First-principles data

Q: What does vdW-DF3-opt1 give for Zr4Te3Se (I4mm)?
A: The unit cell volume (16 atoms) is 376.0 Å³.

Task: estimate the DFT-PBE result for Ba2NaRuO6 (Fm-3m).
Answer: unit cell volume (Z = 4) 577.3 Å³ and volume per atom 14.43 Å³

Task: estimate the DFT-HSE06 result for K6MgSi8 (Pa-3).
Answer: volume of the unit cell (60 atoms) 2040 Å³ and volume per atom 34.00 Å³

Task: estimate the DFT-r2SCAN result for SrPt2S4 (P21/m).
Answer: volume of the conventional unit cell 301.6 Å³ and number of formula units Z 2

Q: What does r2SCAN+D3(BJ) give for In3SbTe6 (R3m)?
A: The unit-cell volume (hexagonal axes) is 947.5 Å³ and the number of formula units Z is 3.

Q: What does r2SCAN+D4 give for SbOBr (Pnma)?
A: The unit cell volume (12 atoms) is 311.3 Å³.

Q: What does PET-MAD-S 1.6+D3(BJ) (machine-learned potential) give for InB7N8 (Cmm2)?
A: The volume of the conventional unit cell (Z = 2) is 310.7 Å³.

Task: estimate the DFT-r2SCAN result for LiHfAl6 (Fm-3m).
Answer: conventional cell volume 525.1 Å³, number of atoms in the cell 32 and volume per atom 16.41 Å³